Simulation summary

compound & symmetry & theory & result \\
\hline
Mg4SnGeO8 & F-43m, no. 216 & HSE06 & unit cell volume 596.1 Å³; number of atoms in the cell 56; volume per atom 10.64 Å³ \\
Al2SeS & P-6m2 & SevenNet-0+D3(BJ) (machine-learned potential) & unit cell volume 182.3 Å³; number of formula units Z 2 \\